Computed values

At the DFT-r2SCAN level, Pd8BiP2 (C2/m) shows a formation energy of -0.43 eV per atom.
At the DFT-r2SCAN level, Zr2TaCo2 (Immm) shows a formation energy of -0.15 eV per atom.